First-principles data

[GFN1-xTB (tight binding)] cubic Pd7Ta (Fm-3m): mean atomic volume = 15.2 Å3/atom
[r2SCAN+U] V2O3F (Imma), at 600 K: median group velocity vg of the heat carriers in the direction of maximum thermal conductivity = 3.6 km/s, median lifetime of phonons carrying heat along the best-conducting direction = 2.5 ps
[r2SCAN with HSE06 band edges] triclinic SrGeO3 (P-1), F_O, Wyckoff 2i, at 0.04 0.41 0.4 in direct coordinates: zero-phonon line (ZPL) for hole capture at q = -1 = 3.43 eV, dFC (hole capture, initial charge state -1) = 1.70 eV, average vibrational quantum for hole capture by a center of charge -1 = 43 meV, Huang–Rhys factor S (lower bound, hole capture, q = -1) = 39.8, classical hole capture barrier (q = -1) = 0.44 eV, luminescence band maximum for radiative capture of a hole by the defect with charge -1 = 1.73 eV
[PET-MAD-S 1.6 (machine-learned potential)] tetragonal Al3Ga2P5 (I-4m2), at the lattice parameters of Ga2Al3As5: lowest zone-center optical phonon frequency (negative if imaginary) = 78.12 cm-1
[TM] Ti7VCN7 (R3m), As substituting for N (site 5 of 7), 14.3% As: average DOS within approximately ±0.4 eV of the Fermi level = 0.501 states/eV per atom
[HSE06, with r2SCAN's spin-orbit correction] orthorhombic InS (Pnnm): computed band gap energy Eg of the photodiode material = 2.53 eV
[r2SCAN + spin-orbit coupling] trirutile-type Ta2MgO6, p-type carriers: Seebeck coefficient α for a doping density of 1e+18/cm³ at 600 K = 668 μV/K, Seebeck coefficient α for a doping density of 1e+19/cm³ at 600 K = 470 μV/K, Seebeck coefficient α for a doping density of 1e+20/cm³ at 600 K = 275 μV/K, Seebeck coefficient α for a doping density of 1e+21/cm³ at 600 K = 106 μV/K
[OFR2] D022 Ni3Mo: E_f = -0.07 eV per atom
[hybrid DFT (HSE06)] cubic Ag2LaCa (Fm-3m): lowest zone-center optical phonon frequency (negative if imaginary) = 55.72 cm-1
[r2SCAN+D3(BJ)] monoclinic ZrO2 (P21/c), Au_Zr, on 1 of 8 sublattice sites: substitution energy = 12.97 eV
[DFT-PBEsol] anatase-type SnO2 (I41/amd): lowest zone-center optical phonon frequency (negative if imaginary) = 145.9 cm-1, average high-frequency dielectric constant = 4.189, mean long-wavelength refractive index = 2.047 [experiment: SnO2 (P42/mnm): refractive index = 2.09 (at 589 nm); SnO2 (rutile, P42/mnm): electronic permittivity = 3.9]
[hybrid DFT (HSE06)] orthorhombic GaLiSSe (I212121), biaxially strained by -3% in the (010) plane: (010) out-of-plane strain = 2.849 %